Calculated properties

AlCuNiCo [F-43m, no. 216] | PBEsol | unit cell volume 176.9 Å³ | number of atoms in the cell 16
Mo₂VNb [Pmma, no. 51] | r2SCAN | cell volume V (Z = 2) 124.1 Å³
V4Si3Ge [Pmmm] | PET-OMAD-S (machine-learned potential) | cell volume V 103.4 Å³ | number of formula units Z 1 | volume per atom 12.92 Å³
Zn₅Ni₂Ca [Immm, no. 71] | r2SCAN | unit cell volume (16 atoms) 256.2 Å³
Mg₃SeTe₂ [Cc, no. 9] | HSE06 | unit-cell volume (24 atoms) 746.1 Å³
half-Heusler SnIrTa | rSCAN | volume of the unit cell 237.0 Å³ | number of formula units Z 4 | volume per atom 19.75 Å³
NaAgGa2S2Te2 [C2] | r2SCAN+D3(BJ)-ATM | unit cell volume 412.0 Å³ | number of formula units Z 2
AlInS₃ [R32, no. 155] | PBEsol | conventional cell volume (hexagonal axes) 583.7 Å³ | number of formula units Z 6
Na₃SbBr₆ [P2₁/c, no. 14] | r2SCAN+rVV10 | unit cell volume (Z = 2) 572.6 Å³ | volume per atom 28.63 Å³
PtIrSm [Imma, no. 74] | r2SCAN | volume of the unit cell 225.7 Å³ | number of atoms in the cell 12
FeSi-type rhenium monosilicide | PBE+D3 | cell volume 107.5 Å³ | number of formula units Z 4 | volume per atom 13.44 Å³
Rb₃SbF₆ [R3, no. 146] | r2SCAN | volume of the unit cell (hexagonal axes) 613.2 Å³ | number of atoms in the cell 30 | volume per atom 20.44 Å³